Simulation summary

With the Boltzmann equation for a metal (on r2SCAN's electron-phonon coupling, with PBEsol's spin-orbit correction), we obtain for Au4Ag4Li in I4/mmm (spin-orbit: if heavy) a phonon contribution to the electrical resistivity at 300 K at the r2SCAN level, with any spin-orbit coupling (SOC) correction included of 5.58 μΩ-cm, a r2SCAN electron-phonon resistivity at 300 K in the lowest-resistivity direction, including any SOC correction of 5.16 μΩ-cm, a r2SCAN electrical resistivity anisotropy ratio (max/min, including any SOC correction) of 1.29, an electronic mean free path ℓ at T = 300 K from r²SCAN, with any spin–orbit coupling correction included of 24.0 nm, an electron transport relaxation time τtr at 300 K (Drude model, r2SCAN, incl. any SOC correction) of 21.0 fs and a line resistivity at 8 nm linewidth and 300 K (square cross-section, r2SCAN with any spin-orbit coupling correction) of 19.2 μΩ-cm.
Calculations on Li3Pd4Al in Im-3m (spin-orbit: if heavy) with phonons alone in r2SCAN, at 300 K yield a phonon contribution to the electrical resistivity at 300 K at the r2SCAN level, with any spin-orbit coupling (SOC) correction included of 6.18 μΩ-cm and an electronic mean free path ℓ at T = 300 K from r²SCAN, with any spin–orbit coupling correction included of 22.3 nm.
With phonons alone in r2SCAN, at 300 K, we obtain for CaCu5-type Cu5Y (spin-orbit: if heavy) a phonon contribution to the electrical resistivity at 300 K at the r2SCAN level, with any spin-orbit coupling (SOC) correction included of 8.59 μΩ-cm and an electronic mean free path ℓ at T = 300 K from r²SCAN, with any spin–orbit coupling correction included of 11.7 nm.
With phonons alone in r2SCAN, at 300 K, we obtain for CuSc2N in P4/nmm (spin-orbit: if heavy) a phonon contribution to the electrical resistivity at 300 K at the r2SCAN level, with any spin-orbit coupling (SOC) correction included of 21.65 μΩ-cm and an electronic mean free path ℓ at T = 300 K from r²SCAN, with any spin–orbit coupling correction included of 10.4 nm.